Calculated properties

trilithium heptaphosphide (R3c, #161) by DFT (r2SCAN) => volume of the conventional unit cell (hexagonal axes) 1335 Å³, number of atoms in the cell 60
La4GeBiTe2 (P2/m, #10) by r2SCAN+rVV10 => conventional cell volume 270.6 Å³, number of atoms in the cell 8
Pb2TeS (P4/mmm, #123) by PET-OMat-S (machine-learned potential) => cell volume V 126.2 Å³, number of formula units Z 1, volume per atom 31.54 Å³
α-AlF3 (R-3c) by DFT (r2SCAN) => unit cell volume (hexagonal axes, Z = 6) 258.0 Å³
Nb3SeS3 (P63/m) by DFT (r2SCAN) => cell volume 287.7 Å³, number of atoms in the cell 14
RuIr3 (Pm-3m, #221) by PET-OMAD-S (machine-learned potential) => unit cell volume (Z = 1) 55.44 Å³
TaNbWRu (P4mm) by optB88-vdW => unit cell volume 66.13 Å³, number of atoms in the cell 4
Pb2TiSnO6 (I4/m, #87) by DFT (LDA) => cell volume (Z = 2) 248.5 Å³